First-principles data

compound, space group, system, experiment, method, remark, result
Cd4Te3Se, Pmm2, -, -, r2SCAN+rVV10, -, vibrational free energy at 50 K 17 meV/atom; vibrational free energy at 100 K 9 meV/atom; vibrational free energy at 200 K -23 meV/atom; vibrational free energy at 298 K -66 meV/atom; vibrational free energy at 600 K -242 meV/atom; vibrational free energy at 1000 K -536 meV/atom
BaAg2SiSe4, "I222, #23", p-type transport, -, r2SCAN + spin-orbit coupling, "The undoped crystal's own electrons and holes change the coefficient by 10 μV/K or more up to 10¹⁸ per cm³ at 900 K, and the second set's often at heavier doping and lower temperature too. Those values hang on the gap, and on giving electrons and holes the same relaxation time. r2SCAN usually makes a gap too narrow. HSE06 gives these bands a gap of 1.23 eV", thermoelectric power at 600 K and a carrier density of 1e+18 cm⁻³ 460 μV K⁻¹; thermoelectric power at 600 K and a carrier density of 1e+19 cm⁻³ 266 μV K⁻¹; thermoelectric power at 600 K and a carrier density of 1e+20 cm⁻³ 103 μV K⁻¹
α-P3N5, "C2/c, #15", "neutral missing phosphorus atom (VP), 8f (0.13, 0.2, 0.06), under phosphorus-rich growth conditions", -, r²SCAN, -, E_form 7.11 eV
SrPbGeO4, P212121, at 300 K, -, r²SCAN, -, median mean free path Λ of thermal energy carriers 36 nm; median velocity of the phonons responsible for heat conduction 2.0 km s⁻¹; median heat-carrier lifetime 16 ps
KPbVBr6, "P-31c, #163", -, -, r2SCAN+U+rVV10, -, minimum vanadium–bromine bond distance d_min 2.56 Å; minimum lead–bromine bond distance d_min 3.01 Å; minimum potassium–bromine bond distance d_min 3.21 Å
Ca4SiI4, "C2/m, #12", -, -, r2SCAN+rVV10, -, ΔE(VB1–VB2) 0.70 eV
NiAs-type BaO, P63/mmc, -, BaO (Fm-3m): static permittivity = 34 (298 K), r²SCAN, -, εs 23.4
Zr9Pt11, I4/m, -, -, r²SCAN, elastically unstable, elastic constant C16 -35.8 GPa